Computed values

ZnNi2SeO6 [R-3, No. 148] (temperature: 300) was studied in r2SCAN+U, where its four-phonon scattering fraction for heat-carrying modes at room temperature from the Boltzmann transport equation with r2SCAN+U equals 10.5 % and its MFP above which phonons contribute half of κ_L at room temperature from the Boltzmann transport equation with r²SCAN+U equals 17.0 nm.

Within r2SCAN+U, spinel MgFe2O4 (temperature: 300) is found to have a four-phonon scattering fraction for heat-carrying modes at room temperature from the Boltzmann transport equation with r2SCAN+U of 5.1 % and a MFP above which phonons contribute half of κ_L at room temperature from the Boltzmann transport equation with r²SCAN+U of 146.3 nm.